r2SCAN, static, by perturbation theory run on ScAlCO (P63mc) finished: static second-harmonic d coefficient for like polarizations in the most favorable direction = 28.82 pm/V, powder d_eff in the static limit = 16.95 pm/V